First-principles data

intermetallic AuBi (Cmcm, no. 63); r2SCAN; cell volume (Z = 4): 194.5 Å³
tricalcium tungstate (Ca3WO6) (P2_1/c, no. 14); r2SCAN; unit-cell volume (20 atoms): 256.8 Å³
barium calcium ruthenium selenide Ba2CaRuSe6 (I4/m, no. 87); SevenNet-0 (machine-learned potential); unit-cell volume: 565.5 Å³; number of atoms in the cell: 20; volume per atom: 28.27 Å³
lead tin selenide Pb3SnSe4 (R-3m, no. 166); HISS; unit cell volume (hexagonal axes, 24 atoms): 686.7 Å³